Calculated properties

When Ba3SrNb2O9 (P6_3/mmc) is calculated with PET-OMat-S+D3(BJ) (machine-learned potential), the volume of the conventional unit cell (30 atoms) is 506.5 Å³.
We ran PBE on CuCd2GaSe4 (I-42m) and found that its volume of the conventional unit cell (16 atoms) is 417.9 Å³.
When hexagonal Pd2Ge is calculated with PET-OMat-S (machine-learned potential), the volume of the conventional unit cell is 138.7 Å³ and the number of formula units Z is 3.
When sodium hexachlorotitanate (P-3m1) is calculated with PBEsol (remark: doubtful: two programs disagree under PBEsol), the volume of the conventional unit cell (Z = 1) is 231.2 Å³.
When Hf2Ru6C (Fm-3m) is calculated with PBEsol, the volume of the conventional unit cell is 497.4 Å³ and the number of formula units Z is 4.
We ran r²SCAN on KV6S8 (P-6) and found that its volume of the conventional unit cell (15 atoms) is 264.6 Å³.
We ran r2SCAN+rVV10 on Ba3PtSe (P3m1) and found that its volume of the conventional unit cell (Z = 1) is 207.2 Å³ and its volume per atom is 41.44 Å³.
When ordered In0.5Ga0.5N (R3m) is calculated with optB86b-vdW, the volume of the conventional unit cell (hexagonal axes, 12 atoms) is 163.7 Å³ and the volume per atom is 13.64 Å³.
When SiSn (R-3m) is calculated with LDA, the volume of the conventional unit cell (hexagonal axes) is 308.9 Å³ and the number of formula units Z is 6.
When orthorhombic chromium monoboride is calculated with PBEsol, the volume of the conventional unit cell is 65.07 Å³ and the number of formula units Z is 4.
We ran r²SCAN on MnCo4Cd2In (Pmmm) (remark: doubtful) and found that its volume of the conventional unit cell (8 atoms) is 116.6 Å³.
We ran SevenNet-0 (machine-learned potential) on Hf2CO (R-3m) and found that its volume of the conventional unit cell (hexagonal axes) is 144.3 Å³, its number of atoms in the cell is 12 and its volume per atom is 12.03 Å³.
We ran r²SCAN on ordered Hf0.5Zr0.5Al (Amm2) and found that its volume of the conventional unit cell (8 atoms) is 153.6 Å³.
We ran r2SCAN+rVV10 on ThPo2 (P-3m1) and found that its volume of the conventional unit cell is 126.2 Å³ and its number of atoms in the cell is 3.
When BeCdO2 (Pmn2_1) is calculated with SevenNet-l3i5 (machine-learned potential), the volume of the conventional unit cell (8 atoms) is 84.29 Å³.
When Ca11InSb9 (Iba2) is calculated with r2SCAN+rVV10, the volume of the conventional unit cell (Z = 4) is 2479 Å³ and the volume per atom is 29.51 Å³.
When Y2Pt6B (Fm-3m) is calculated with PBEsol, the volume of the conventional unit cell is 575.9 Å³ and the number of atoms in the cell is 36.
We ran r²SCAN on ordered Mg0.5Zn0.5O (P4/mmm) and found that its volume of the conventional unit cell (4 atoms) is 38.04 Å³ and its volume per atom is 9.510 Å³.
We ran RPBE on WC-type molybdenum mononitride and found that its volume of the conventional unit cell (Z = 1) is 20.54 Å³.
When In4TeSe2S (P3m1) is calculated with SevenNet-l3i5+D3(BJ) (machine-learned potential), the volume of the conventional unit cell is 243.0 Å³, the number of formula units Z is 1 and the volume per atom is 30.38 Å³.
When TiSiN (I4_1md) is calculated with PBEsol, the volume of the conventional unit cell (Z = 4) is 132.3 Å³.
We ran r²SCAN on Mg2GaCr3S8 (R-3m) and found that its volume of the conventional unit cell (hexagonal axes, 42 atoms) is 798.0 Å³.
We ran r2SCAN+rVV10 on Pd2AgBi (Pmma) and found that its volume of the conventional unit cell is 286.1 Å³ and its number of formula units Z is 4.
When Ti6PdSe2 (P-62m) is calculated with PET-OMat-S (machine-learned potential), the volume of the conventional unit cell (9 atoms) is 147.8 Å³.
When SbB3O6 (R3) is calculated with HSE06, the volume of the conventional unit cell (hexagonal axes) is 394.2 Å³, the number of formula units Z is 3 and the volume per atom is 13.14 Å³.
When antiperovskite manganese copper nitride (Pm-3m) is calculated with r²SCAN, the volume of the conventional unit cell (5 atoms) is 60.95 Å³.
We ran AM05 on B2 LuAu (Pm-3m) and found that its volume of the conventional unit cell is 41.95 Å³ and its number of atoms in the cell is 2.
When WSiC2 (P63mc) is calculated with r²SCAN, the volume of the conventional unit cell (8 atoms) is 93.09 Å³.
We ran r²SCAN on Mg4NiRh3 (R-3m) and found that its volume of the conventional unit cell (hexagonal axes, 24 atoms) is 347.5 Å³.
When Hf2W3Tc2Zn (P4/mmm) is calculated with r²SCAN, the volume of the conventional unit cell is 131.7 Å³ and the number of atoms in the cell is 8.
When L12 Fe3Pt (Pm-3m) is calculated with HSE06 (remark: doubtful: the run may have ended in a false, metastable or unconverged electronic or spin state), the volume of the conventional unit cell (4 atoms) is 53.99 Å³.
We ran HSE06 on GaAs (P42/mnm) and found that its volume of the conventional unit cell (8 atoms) is 193.8 Å³ and its volume per atom is 24.23 Å³.